DFT results

crystal  space group  functional  bulk modulus [GPa]
PrIr4Ga  Pmma  r2SCAN  212
NiSiSe  Pca21  PET-OMat-S (machine-learned potential)  113
Ba2CaMg3F12  R-3m  r2SCAN  69
Y3Al3Sn2  Cmcm  r2SCAN  71